ZnV<sub>3</sub>O<sub>7</sub> (P-1), T = 300 K
functional: r2SCAN+U
cubic-to-harmonic force ratio in percent at classical thermal displacements: 17
percent 4-phonon contribution to τ⁻¹ of heat-carrying phonons: 10
percentage contribution of tunneling to thermal conductivity: 31

BaV<sub>2</sub>F<sub>6</sub> (P-31m)
functional: r2SCAN+U
m*<sub>DOS</sub> (electrons): 0.56 m_e
effective density of states in the conduction band at 300 K: 1.1e+19 cm^-3
separation between the lowest conduction band and the next one of the same spin: 1.48 eV
E(VB) − E(VB−1) in the spin channel of the valence-band maximum: 0.00 eV